AlClO (Pmmn, #59) by r2SCAN+D4 → unit cell volume 88.98 Å³, number of atoms in the cell 6
Bi5GaSe4Te5 (P3m1, #156) by GFN1-xTB (tight binding) → unit cell volume (Z = 1) 414.5 Å³
Ba8PPt3 (R-3m, #166) by DFT (r2SCAN) → cell volume (hexagonal axes, 36 atoms) 1700 Å³
ScSiTe3 (R-3, #148) by HSE06+D3 → conventional cell volume (hexagonal axes) 928.7 Å³, number of formula units Z 6, volume per atom 30.96 Å³
AlIr2TiY (I-4m2, #119) by HSEsol → cell volume (10 atoms) 179.2 Å³
FePt (R-3m, #166) by DFT-PBEsol → unit cell volume (hexagonal axes, 6 atoms) 81.16 Å³
BaSrCdF6 (P3m1) by DFT (r2SCAN) → unit cell volume 146.2 Å³, number of atoms in the cell 9
Ba2F24PV3 (R32, #155) by hybrid DFT (HSE06) → unit cell volume (hexagonal axes, Z = 3) 2578 Å³